First-principles data

SrMgGe [Pnma] / HSE06 / volume of the conventional unit cell: 310.2 Å³ / number of atoms in the cell: 12
MnTe [P63/mmc] / CHGNet 0.3.0 (machine-learned potential) / volume of the conventional unit cell (4 atoms): 90.92 Å³
HfTiBi [Pnma] / PBEsol / volume of the conventional unit cell: 250.2 Å³ / number of atoms in the cell: 12
Dy2O2S [P-3m1] / r2SCAN / volume of the conventional unit cell: 81.70 Å³ / number of formula units Z: 1